Calculated properties

VMn2B4 in Immm; r²SCAN+DMFT at 600 K with a fixed double counting; magnetic ions' share of the states at the poorer edge of the gap by DMFT, taken as 0 if there is no gap or a wide band sets it 0.00 %
Sc2MoFe3 in P63/mmc, j: 1.04, double counting: fixed, bands: r2scan, kelvin: 600; r²SCAN+DMFT at 600 K with J = 1.04 eV and a fixed double counting; magnetic ions' share of the states at the poorer edge of the gap by DMFT, taken as 0 if there is no gap or a wide band sets it 0.00 %
Ni$_4$AlGe$_3$ in Cm; PBEsol+DMFT at 600 K with a fixed double counting; magnetic ions' share of the states at the poorer edge of the gap by DMFT, taken as 0 if there is no gap or a wide band sets it 0.00 %
Sr$_2$Mo$_2$O$_7$ in R3m, double counting: following, bands: r2scan, kelvin: 600; r²SCAN+DMFT at 600 K; magnetic ions' share of the states at the poorer edge of the gap by DMFT, taken as 0 if there is no gap or a wide band sets it 0.00 %
Nb$_3$Mn$_2$Ge in I4$_1$/amd, j: 1.0, double counting: fixed, bands: r2scan, kelvin: 600; r²SCAN+DMFT at 600 K with J = 1 eV and a fixed double counting; magnetic ions' share of the states at the poorer edge of the gap by DMFT, taken as 0 if there is no gap or a wide band sets it 0.00 %
Mn$_3$FeGe$_2$ in Ibam; r²SCAN+DMFT at 600 K with a fixed double counting; magnetic ions' share of the states at the poorer edge of the gap by DMFT, taken as 0 if there is no gap or a wide band sets it 0.00 %
Ti$_3$Co$_2$Ga$_3$ in P6$_3$/mcm, double counting: fixed, bands: pbesol, kelvin: 600; PBEsol+DMFT at 600 K with a fixed double counting; magnetic ions' share of the states at the poorer edge of the gap by DMFT, taken as 0 if there is no gap or a wide band sets it 0.00 %
Co$_7$Pd in Fm$\bar{3}$m, double counting: fixed, bands: r2scan, kelvin: 600; r²SCAN+DMFT at 600 K with a fixed double counting; magnetic ions' share of the states at the poorer edge of the gap by DMFT, taken as 0 if there is no gap or a wide band sets it 0.00 %
FeSi-type CrSi, u: 5.1, j: 0.88, double counting: fixed, bands: r2scan, kelvin: 600; r²SCAN+DMFT at 600 K with U = 5.1 eV, J = 0.88 eV and a fixed double counting; magnetic ions' share of the states at the poorer edge of the gap by DMFT, taken as 0 if there is no gap or a wide band sets it 0.00 %
Co$_2$MnSn in Fm$\bar{3}$m; r²SCAN+DMFT at 600 K with a fixed double counting; magnetic ions' share of the states at the poorer edge of the gap by DMFT, taken as 0 if there is no gap or a wide band sets it 0.00 %; mean lasting moment of the Mn atoms by DMFT 3.53 μB
Fe$_4$Co$_3$Ni in Im$\bar{3}$m, double counting: fixed, bands: pbesol, kelvin: 600; PBEsol+DMFT at 600 K with a fixed double counting; magnetic ions' share of the states at the poorer edge of the gap by DMFT, taken as 0 if there is no gap or a wide band sets it 0.00 %; mean lasting moment of the Fe atoms by DMFT 2.42 μB
Sm$_3$Co$_2$Ge$_4$ in C2/m; PBEsol+DMFT at 600 K with a fixed double counting (remark: 4f levels left out); magnetic ions' share of the states at the poorer edge of the gap by DMFT, taken as 0 if there is no gap or a wide band sets it 0.00 %
CoPd$_7$Ga$_4$ in P2$_1$/m, double counting: fixed, bands: pbesol, kelvin: 600; PBEsol+DMFT at 600 K with a fixed double counting; magnetic ions' share of the states at the poorer edge of the gap by DMFT, taken as 0 if there is no gap or a wide band sets it 0.00 %
YTaVFe$_3$ in R3m, double counting: fixed, bands: r2scan, kelvin: 600; r²SCAN+DMFT at 600 K with a fixed double counting; magnetic ions' share of the states at the poorer edge of the gap by DMFT, taken as 0 if there is no gap or a wide band sets it 0.00 %
Na$_2$CrN$_2$ in Ibam, double counting: following, bands: r2scan, kelvin: 600; r²SCAN+DMFT at 600 K; magnetic ions' share of the states at the poorer edge of the gap by DMFT, taken as 0 if there is no gap or a wide band sets it 0.00 %
TiTl$_2$ in C2/m, double counting: fixed, bands: r2scan, kelvin: 600; r²SCAN+DMFT at 600 K with a fixed double counting; magnetic ions' share of the states at the poorer edge of the gap by DMFT, taken as 0 if there is no gap or a wide band sets it 0.00 %
Zr3TiFe8 in R3m; PBEsol+DMFT at 600 K with a fixed double counting; magnetic ions' share of the states at the poorer edge of the gap by DMFT, taken as 0 if there is no gap or a wide band sets it 0.00 %; mean lasting moment of the Fe atoms by DMFT 0.98 μB
Ta3Mn2GaN in Fd-3m, double counting: following, bands: r2scan, kelvin: 600; r²SCAN+DMFT at 600 K; magnetic ions' share of the states at the poorer edge of the gap by DMFT, taken as 0 if there is no gap or a wide band sets it 0.00 %
TiVMn$_2$ in Fm$\bar{3}$m, double counting: fixed, bands: pbesol, kelvin: 600; PBEsol+DMFT at 600 K with a fixed double counting; magnetic ions' share of the states at the poorer edge of the gap by DMFT, taken as 0 if there is no gap or a wide band sets it 0.00 %; mean lasting moment of the Mn atoms by DMFT 0.28 μB
AlTiN2 in R-3m; PBEsol+DMFT at 600 K; magnetic ions' share of the states at the poorer edge of the gap by DMFT, taken as 0 if there is no gap or a wide band sets it 0.00 %
TlCu$_3$Ti$_2$Se$_5$ in Cmcm, double counting: fixed, bands: pbesol, kelvin: 600; PBEsol+DMFT at 600 K with a fixed double counting; magnetic ions' share of the states at the poorer edge of the gap by DMFT, taken as 0 if there is no gap or a wide band sets it 0.00 %
Ti$_8$MnPd$_3$In$_4$ in P4/mmm, double counting: fixed, bands: pbesol, kelvin: 600; PBEsol+DMFT at 600 K with a fixed double counting; magnetic ions' share of the states at the poorer edge of the gap by DMFT, taken as 0 if there is no gap or a wide band sets it 0.00 %
NiPd$_3$Cu$_2$ in P4/mmm, double counting: fixed, bands: pbesol, kelvin: 600; PBEsol+DMFT at 600 K with a fixed double counting; magnetic ions' share of the states at the poorer edge of the gap by DMFT, taken as 0 if there is no gap or a wide band sets it 0.00 %
Zr$_4$VFe$_6$Al in P$\bar{3}$m1, double counting: fixed, bands: r2scan, kelvin: 600; r²SCAN+DMFT at 600 K with a fixed double counting; magnetic ions' share of the states at the poorer edge of the gap by DMFT, taken as 0 if there is no gap or a wide band sets it 0.00 %